Simulation summary

Ca4AsPO in I4mm was studied in r2SCAN, where its electronic permittivity equals 6.70, its ionic permittivity equals 16.6, its refractive index equals 2.59, its birefringence equals 0.088, its reflectance below the gap equals 0.196 and its electronic polarisability equals 24.2 Å³ per formula unit. La$_{2}$Mg$_{16}$Sn in R3m was studied in r2SCAN, where its states at the Fermi level equals 0.31 per eV per atom. A carbon substitutional on nitrogen in SrMg$_{3}$SiN$_{4}$ in I4$_{1}$/a (at (0.05, 0.08, 0.2), Wyckoff 16f) was studied in DD-RSH-CAM, where its transition level above valence band (+1/0) equals 1.39 eV, its transition level below conduction band (+1/0) equals 3.02 eV, its transition level above valence band (0/-1) equals 2.04 eV and its transition level below conduction band (0/-1) equals 2.37 eV. CrP2O6 in C2/c was studied in r2SCAN+U, where its calculated least direct gap equals 2.32 eV.